DFT results

| Compound | Space group | Case | Functional | Remark | Sommerfeld coefficient [mJ/(mol K²)] |
|---|---|---|---|---|---|
| tetragonal Fe₂CrCSn | P4/mmm | uniaxial strain ∥ [001]: +3% | PBEsol+DMFT | - | 107.15 |
| tetragonal PtCoGeSi | P4mm | - | PBEsol+DMFT | - | 7.772 |
| triclinic RhNi₃Ag₂ | P1 | - | PBEsol+DMFT | doubtful: the cells may differ in a second way, such as a distortion that only some of them made, so their differences needn't come from the stated change | 52.086 |
| Heusler MgNi₂Sb | - | - | PBEsol+DMFT | - | 4.524 |